{"compound": "amorphous tantalum titanium lanthanum oxide (Ti/(Ta+Ti+La) = 0.3, La/(Ta+Ti+La) = 0.2)", "method": "r2SCAN+rVV10", "remark": "a learned potential made the glass; this method failed its lab check; its conductivities tend to be low", "kAF (T = 100 K) [W/m·K]": 0.385, "kAF (T = 150 K) [W/m·K]": 0.531, "kAF (T = 200 K) [W/m·K]": 0.638, "kAF (T = 250 K) [W/m·K]": 0.716, "kAF (T = 400 K) [W/m·K]": 0.844, "kAF (T = 500 K) [W/m·K]": 0.885}
{"compound": "CdHfN2", "space_group": "R-3m", "method": "DFT (LDA)", "remark": "without LO-TO splitting", "highest-frequency Γ mode without LO–TO splitting [cm-1]": 614}
{"compound": "Se2Sr3Te", "space_group": "Immm", "system": "mobile electrons", "method": "r2SCAN with spin–orbit coupling", "S at carrier concentration 1e+18 cm⁻³ and T = 900 K [μV K⁻¹]": -630, "S at carrier concentration 1e+19 cm⁻³ and T = 900 K [μV K⁻¹]": -432, "S at carrier concentration 1e+20 cm⁻³ and T = 900 K [μV K⁻¹]": -239, "S at carrier concentration 1e+21 cm⁻³ and T = 900 K [μV K⁻¹]": -84}
{"compound": "Y2Pt3Ge", "space_group": "R-3m", "method": "DFT (r2SCAN)", "width of the energy range where the principal components of Re ε differ in sign [eV]": 0.00, "mean interband ε″ (800–2500 nm)": 38}
{"compound": "Nb2V2PdIn", "space_group": "Cmmm", "system": "1 + 1 superlattice", "method": "DFT (r2SCAN)", "density of states N(E) averaged over approximately EF ± 0.4 eV [states/eV per atom]": 0.798}
{"compound": "AlO6SbZr", "space_group": "P4_2nm", "method": "hybrid DFT (HSE06)", "calculated electronic band gap [eV]": 4.41}
{"compound": "α-NaO3V", "system": "hole carriers", "method": "r2SCAN with spin–orbit coupling", "remark": "The holes are so heavy that they may hop rather than move in bands, which the calculation assumes", "S at carrier concentration 1e+18 cm⁻³ and T = 600 K [μV K⁻¹]": 815, "S at carrier concentration 1e+19 cm⁻³ and T = 600 K [μV K⁻¹]": 617, "S at carrier concentration 1e+20 cm⁻³ and T = 600 K [μV K⁻¹]": 418, "S at carrier concentration 1e+21 cm⁻³ and T = 600 K [μV K⁻¹]": 222}
{"compound": "C4H6O2", "space_group": "Fdd2", "system": "at p = 8 GPa", "method": "DFT (r2SCAN)", "effective mass of electrons [m_e]": 1.40}
{"compound": "PPdS", "space_group": "Pbcn", "system": "hole carriers", "method": "HSE06 with spin–orbit coupling", "S at carrier concentration 1e+18 cm⁻³ and T = 900 K [μV K⁻¹]": 804, "S at carrier concentration 1e+19 cm⁻³ and T = 900 K [μV K⁻¹]": 606, "S at carrier concentration 1e+20 cm⁻³ and T = 900 K [μV K⁻¹]": 407, "S at carrier concentration 1e+21 cm⁻³ and T = 900 K [μV K⁻¹]": 206}
{"compound": "MnW2Se2S4", "space_group": "Pc", "method": "r2SCAN+rVV10", "effective mass of electrons [m_e]": 3.90}
{"compound": "amorphous SiCaON (29.5 at.% Si, 13.9 at.% Ca, 23.8 at.% O and 32.8 at.% N)", "method": "r2SCAN+rVV10", "remark": "a learned potential made the glass", "average BEC of Ca [e]": 2.40, "average BEC of N [e]": -2.35, "average BEC of O [e]": -1.99, "average BEC of Si [e]": 3.08}
{"compound": "C6H4O2N2", "space_group": "P-1", "method": "r2SCAN+rVV10", "energy separation between the two highest valence bands [eV]": 0.09}
{"compound": "YOF(0001) [R-3m] with a Bi2GeTe4(0001) [R-3m] overlayer", "method": "r2SCAN+rVV10 with HSE06 band edges", "valence band offset of Bi2GeTe4 with respect to YOF [eV]": 2.30, "conduction band offset of Bi2GeTe4 with respect to YOF [eV]": -4.01}
{"compound": "Au2U", "space_group": "P6/mmm", "method": "DFT (r2SCAN)", "unscreened free-electron (Drude) plasma energy [eV]": 2.86, "lowest plasmon energy [eV]": 13.41, "−Re(ε)/Im(ε) at a wavelength of 633 nm": 0.04, "αs (opaque sample) [%]": 41, "fraction of daylight transmitted by a 10-nm-thick film [%]": 22, "mean interband ε″ (800–2500 nm)": 48}
{"compound": "Ir2MnNb", "space_group": "P4/mmm", "method": "DFT (r2SCAN)", "magnitude of the spin contribution to the manganese magnetic moment in the presence of SOC [μB]": 3.40}
{"compound": "Na2PaS4Ti", "space_group": "P2/m", "method": "DFT (r2SCAN)", "density of states at the Fermi level [per eV per atom]": 0.041}
{"compound": "AgAu2O4", "space_group": "I4_1/a", "method": "GW (G0W0 from r2SCAN)", "absolute energy difference between the majority- and minority-spin VBMs [eV]": 0.31, "energy separation between the spin-up and spin-down conduction band minima [eV]": 1.23, "quasiparticle weight at the valence band maximum": 0.69, "Z_CBM": 0.70}
{"compound": "huntite-type B4Fe3GdO12", "method": "DFT (r2SCAN)", "bulk modulus B [GPa]": 181}
{"compound": "VF3·2H2O", "space_group": "P2_1/c", "method": "r2SCAN+U+rVV10", "electron effective mass along [101] [m_e]": 13}
{"compound": "Br4Cs2I2Ti", "space_group": "C2/m", "system": "at the lattice parameters of Rb2TiBr4I2", "method": "hybrid DFT (HSE06)", "calculated minimum direct band gap [eV]": 2.337}
{"compound": "Ba4Mn3NdO12", "space_group": "R-3m", "system": "for T = 300 K", "method": "r2SCAN+U", "remark": "metallic, and in good metals electrons carry most of the heat; the lattice part leaves out scattering by electrons, so may be too high", "lattice thermal conductivity κL [W/m·K]": 1.2, "κ_lat without phonon-isotope scattering [W/m·K]": 1.2, "lattice thermal conductivity κL for 100 nm grains [W/m·K]": 1.2, "lattice thermal diffusivity (D_lat) [mm²/s]": 0.51, "heat capacity at constant volume (Cv) [MJ/(m³ K)]": 2.36, "anharmonic phonon linewidth as a percentage of phonon frequency (weighted by heat capacity)": 4.4}
{"compound": "DySbTe3", "space_group": "R3m", "system": "V_Te⁰", "method": "r2SCAN+rVV10", "remark": "4f moments left out", "vacancy-induced change in total magnetic moment [μB]": 0.00}
{"compound": "InNaSe2", "space_group": "R-3m", "method": "DFT (r2SCAN)", "maximum polar-mode LO frequency ωLO [cm-1]": 223}
{"compound": "MgO6OsSr2", "space_group": "I4/m", "method": "DFT (r2SCAN)", "avg. Bader charge (Sr) [e]": 1.64, "avg. Bader charge (Mg) [e]": 1.77, "avg. Bader charge (Os) [e]": 2.54, "avg. Bader charge (O) [e]": -1.26}
{"compound": "Y3Ru2", "space_group": "I4/mmm", "method": "r2SCAN+rVV10", "enthalpy of formation [eV per atom]": -0.32}
{"compound": "Cs2Ge2O7Sn2", "space_group": "P-3m1", "method": "DFT (r2SCAN)", "volume [A^3/atom]": 19.5}
{"compound": "CaRh4Y", "space_group": "F-43m", "system": "spin-orbit: if heavy", "method": "r2SCAN with the coupling to phonons", "Sommerfeld constant from r2SCAN with any spin-orbit coupling correction included [mJ/(mol K²)]": 12.54}
{"compound": "Ge2K2O7Zr", "space_group": "C2/c", "method": "DFT (r2SCAN)", "shear modulus [GPa]": 42.1, "E [GPa]": 104, "Poisson ratio (ν)": 0.24, "volumetric mass density [g/cm^3]": 4.08, "bulk modulus of elasticity [GPa]": 63.1, "elastic anisotropy index Aᵁ": 0.77}
{"compound": "CrCl3", "space_group": "C2/m", "method": "r2SCAN+U+rVV10", "C44 [GPa]": 5.9, "C55 [GPa]": 5.9, "C66 [GPa]": 26.7, "C15 [GPa]": 0.3, "C25 [GPa]": -1.0, "C35 [GPa]": -0.4}
{"compound": "CoNi7Pt4", "space_group": "P-1", "method": "DFT (r2SCAN)", "density of states at the Fermi level [per eV per atom]": 0.90}
{"compound": "CrLa2MgO6", "space_group": "C2/m", "method": "hybrid DFT (HSE06)", "calculated electronic band gap [eV]": 2.35}
{"compound": "Cu2O4W", "space_group": "P-1", "system": "hole carriers", "method": "r2SCAN with spin–orbit coupling", "remark": "The undoped crystal's own electrons and holes change the coefficient by 10 μV/K or more up to 10¹⁹ per cm³ at 900 K, and the second set's often at heavier doping and lower temperature too. Those values, of which some even have their sign reversed, hang on the gap, and on giving electrons and holes the same relaxation time. r2SCAN usually makes a gap too narrow. HSE06 gives these bands a gap of 2.29 eV; The holes are so heavy that they may hop rather than move in bands, which the calculation assumes", "S at carrier concentration 1e+18 cm⁻³ and T = 900 K [μV K⁻¹]": -4, "S at carrier concentration 1e+19 cm⁻³ and T = 900 K [μV K⁻¹]": 574, "S at carrier concentration 1e+20 cm⁻³ and T = 900 K [μV K⁻¹]": 403, "S at carrier concentration 1e+21 cm⁻³ and T = 900 K [μV K⁻¹]": 204}